Simulation summary

We ran r²SCAN on Sc2NbRu3 (Cmmm) and found that its spectral reflectance R(λ) at 450 nm is 53 %, its spectral reflectance R(λ) at 550 nm is 53 %, its spectral reflectance R(λ) at 633 nm is 54 % and its spectral reflectance R(λ) at 650 nm is 55 %.

When Pt$_{5}$IrSc$_{4}$ (#12) is calculated with r²SCAN, the spectral reflectance R(λ) at 450 nm is 45 %, the spectral reflectance R(λ) at 550 nm is 53 %, the spectral reflectance R(λ) at 633 nm is 58 % and the spectral reflectance R(λ) at 650 nm is 58 %.

When MgPt2 (Pnma) is calculated with r²SCAN, the spectral reflectance R(λ) at 450 nm is 58 %, the spectral reflectance R(λ) at 550 nm is 63 %, the spectral reflectance R(λ) at 633 nm is 67 % and the spectral reflectance R(λ) at 650 nm is 67 %.

When PtPd$_{2}$Y (#123) is calculated with r²SCAN, the spectral reflectance R(λ) at 450 nm is 60 %, the spectral reflectance R(λ) at 550 nm is 54 %, the spectral reflectance R(λ) at 633 nm is 48 % and the spectral reflectance R(λ) at 650 nm is 47 %.

When In$_{3}$Ag$_{3}$Sr (#59) is calculated with r²SCAN, the spectral reflectance R(λ) at 450 nm is 65 %, the spectral reflectance R(λ) at 550 nm is 64 %, the spectral reflectance R(λ) at 633 nm is 70 % and the spectral reflectance R(λ) at 650 nm is 71 %.

We ran r²SCAN on Ca2Pt4Ga3Bi (P-4m2) and found that its spectral reflectance R(λ) at 450 nm is 50 %, its spectral reflectance R(λ) at 550 nm is 63 %, its spectral reflectance R(λ) at 633 nm is 66 % and its spectral reflectance R(λ) at 650 nm is 65 %.

We ran r²SCAN on La3Mg9Ag2 (Immm) and found that its spectral reflectance R(λ) at 450 nm is 58 %, its spectral reflectance R(λ) at 550 nm is 68 %, its spectral reflectance R(λ) at 633 nm is 68 % and its spectral reflectance R(λ) at 650 nm is 68 %.

We ran r²SCAN on Sc3Mg4Pd4 (Immm) and found that its spectral reflectance R(λ) at 450 nm is 46 %, its spectral reflectance R(λ) at 550 nm is 63 %, its spectral reflectance R(λ) at 633 nm is 68 % and its spectral reflectance R(λ) at 650 nm is 69 %.

When CaAg2Au2 (I4/mmm) is calculated with r²SCAN, the spectral reflectance R(λ) at 450 nm is 54 %, the spectral reflectance R(λ) at 550 nm is 65 %, the spectral reflectance R(λ) at 633 nm is 61 % and the spectral reflectance R(λ) at 650 nm is 60 %.

We ran r²SCAN on IrNi$_{2}$La (#166) and found that its spectral reflectance R(λ) at 450 nm is 52 %, its spectral reflectance R(λ) at 550 nm is 55 %, its spectral reflectance R(λ) at 633 nm is 60 % and its spectral reflectance R(λ) at 650 nm is 61 %.

When Mg4Ir7Sb6 (Im-3m) is calculated with r²SCAN, the spectral reflectance R(λ) at 450 nm is 47 %, the spectral reflectance R(λ) at 550 nm is 48 %, the spectral reflectance R(λ) at 633 nm is 49 % and the spectral reflectance R(λ) at 650 nm is 48 %.

We ran r²SCAN+rVV10 on Sb3AsTe3 (R-3m) and found that its spectral reflectance R(λ) at 450 nm is 75 %, its spectral reflectance R(λ) at 550 nm is 72 %, its spectral reflectance R(λ) at 633 nm is 71 % and its spectral reflectance R(λ) at 650 nm is 70 %.

We ran r²SCAN on AlAuCa (#189) and found that its spectral reflectance R(λ) at 450 nm is 55 %, its spectral reflectance R(λ) at 550 nm is 58 %, its spectral reflectance R(λ) at 633 nm is 50 % and its spectral reflectance R(λ) at 650 nm is 52 %.

We ran r²SCAN+rVV10 on Y5RhTe4 (I4/mmm) and found that its spectral reflectance R(λ) at 450 nm is 34 %, its spectral reflectance R(λ) at 550 nm is 26 %, its spectral reflectance R(λ) at 633 nm is 22 % and its spectral reflectance R(λ) at 650 nm is 22 %.

We ran r²SCAN on Mg3Zr2Ti2 (Cmmm) and found that its spectral reflectance R(λ) at 450 nm is 70 %, its spectral reflectance R(λ) at 550 nm is 70 %, its spectral reflectance R(λ) at 633 nm is 68 % and its spectral reflectance R(λ) at 650 nm is 68 %.

We ran r²SCAN on Ag$_{4}$Y$_{3}$Ca (#123) and found that its spectral reflectance R(λ) at 450 nm is 38 %, its spectral reflectance R(λ) at 550 nm is 38 %, its spectral reflectance R(λ) at 633 nm is 56 % and its spectral reflectance R(λ) at 650 nm is 60 %.